With MACE-MPA-0 (machine-learned potential), we obtain for NiAu₂O₄ (I4₁/a) (remark: doubtful: it relaxed to a cell whose proportions differ from the given one's by over 8%) a conventional cell volume of 341.9 Å³, a number of atoms in the cell of 28 and a volume per atom of 12.21 Å³. With PET-OMAD-S+D3(BJ) (machine-learned potential), we obtain for KGaGeSe₄ (I4̄) a unit cell volume of 377.1 Å³ and a number of atoms in the cell of 14.